We ran PBEsol on KAsF6 (space group R-3m) and found that its shear modulus (Hill average) is 7.86 GPa, its Young's modulus (Hill average) is 20.64 GPa, its elastic constant C11 is 30.50 GPa, its elastic constant C12 is 15.92 GPa and its elastic constant C13 is 8.85 GPa. We ran PBEsol on ZnCd3Se4 (space group P-43m) and found that its shear modulus (Hill average) is 18.07 GPa, its Young's modulus (Hill average) is 48.89 GPa, its highest zone-centre vibration of the computed cell is 197.7 cm⁻¹, its energy of mixing from ZnSe and CdSe in the F-43m structure is 8.044 meV/atom, its Poisson's ratio (Hill average) is 0.353 and its longitudinal speed of sound in a polycrystal is 3.771 km/s. When the sodium telluride Na2Te (space group Fm-3m) is calculated with PBEsol, the shear modulus (Hill average) is 11.33 GPa, the Young's modulus (Hill average) is 28.64 GPa, the elastic constant C11 is 34.28 GPa, the elastic constant C12 is 13.18 GPa, the elastic constant C44 is 11.89 GPa and the highest zone-centre vibration of the computed cell is 200.4 cm⁻¹. We ran PET-OMAD-S (machine-learned potential) on the sodium lutetium sulfide NaLuS2 (space group C2/m) and found that its shear modulus (Hill average) is 26.03 GPa, its Young's modulus (Hill average) is 64.70 GPa, its highest zone-centre vibration of the computed cell is 250.8 cm⁻¹, its Poisson's ratio (Hill average) is 0.243, its longitudinal speed of sound in a polycrystal is 3.866 km/s and its transverse speed of sound in a polycrystal is 2.254 km/s.